At the r2SCAN level, La8FeSn2 (C2/m) shows a unit cell volume (22 atoms) of 687.7 Å³.
According to PET-OMAD-S (machine-learned potential), HfBaH6 (R-3m) has a unit cell volume (hexagonal axes, Z = 3) of 211.2 Å³.